DFT results

[r2SCAN meta-GGA] trigonal In2Ga4As3Sb3 in P3m1, no. 156: unit cell volume (12 atoms) = 332.7 Å³
[r²SCAN+rVV10] orthorhombic Cs2NaTaTe4 in Fddd, no. 70: volume of the conventional unit cell (Z = 8) = 2789 Å³
[r²SCAN+rVV10] orthorhombic C6H7BrClN in Pca2_1, no. 29: volume of the unit cell = 730.9 Å³, number of atoms in the cell = 64, volume per atom = 11.42 Å³
[r2SCAN meta-GGA] tetragonal La3Ti4N8 in I4/mmm, no. 139: cell volume V (Z = 2) = 405.3 Å³
[DFT (PBEsol)] monoclinic InGa2Te2 in Cm, no. 8: cell volume V = 257.6 Å³, number of formula units Z = 2
[r²SCAN+rVV10] monoclinic Cs4N2Br3 in C2/c, no. 15: volume of the unit cell (36 atoms) = 1463 Å³, volume per atom = 40.65 Å³
[vdW-DF-cx] zinc-blende gallium arsenide in F-43m, no. 216: cell volume = 182.6 Å³, number of formula units Z = 4
[DFT (PBEsol)] rhombohedral ZnHg3Te4 in R3m, no. 160: cell volume (hexagonal axes) = 787.8 Å³, number of formula units Z = 3
[PET-OMat-S (machine-learned potential)] monoclinic Hf3VAlSi3 in Pm, no. 6: volume of the unit cell (8 atoms) = 133.3 Å³
[PET-OMat-S (machine-learned potential)] NaLiPbGeBr6 in R3: conventional cell volume (hexagonal axes, 30 atoms) = 975.4 Å³, volume per atom = 32.51 Å³
[PET-OMat-S (machine-learned potential)] tetragonal PbCaVO4 in I4mm, no. 107: unit-cell volume = 188.7 Å³, number of formula units Z = 2, volume per atom = 13.48 Å³
[DFT-LDA] tetragonal Nb2Se5 in I4/mmm, no. 139: conventional cell volume (14 atoms) = 537.0 Å³
[r²SCAN+rVV10] triclinic Hg2SbF6 in P-1, no. 2: volume of the conventional unit cell (Z = 2) = 302.4 Å³
[r2SCAN meta-GGA] triclinic K2Y2Si2SeS7 in P1, no. 1: unit-cell volume (14 atoms) = 352.4 Å³
[r²SCAN+rVV10] monoclinic Rb3AuHg2Pb2 in C2/m, no. 12: volume of the unit cell (Z = 2) = 567.7 Å³
[r²SCAN+rVV10] CaFe2O4-type strontium yttrium oxide: unit cell volume = 405.4 Å³, number of formula units Z = 4
[r2SCAN meta-GGA] monoclinic Ca4SnAs7 in Cm, no. 8: unit-cell volume = 567.2 Å³, number of atoms in the cell = 24
[r2SCAN meta-GGA] Zr4FeGa in P4/mcc: conventional cell volume (Z = 2) = 236.8 Å³
[r2SCAN meta-GGA] chalcopyrite silver gallium telluride: cell volume V (16 atoms) = 488.2 Å³
[DFT (PBEsol)] MnRhB2P2 in Pm: unit cell volume = 66.13 Å³, number of formula units Z = 1
[r²SCAN+rVV10] monoclinic NaCeBr4 in C2/m, no. 12: volume of the conventional unit cell (12 atoms) = 403.1 Å³
[r²SCAN+D3(BJ)] orthorhombic NbTa7Mo in Imm2, no. 44: cell volume V (18 atoms) = 314.6 Å³, volume per atom = 17.48 Å³
[r2SCAN meta-GGA] KBa2Al2F11 in I4/mmm: cell volume V (32 atoms) = 496.6 Å³, volume per atom = 15.52 Å³
[DFT (PBE)] tetragonal mercurous molybdate in I4/mmm, no. 139: unit cell volume (Z = 2) = 213.8 Å³, volume per atom = 15.27 Å³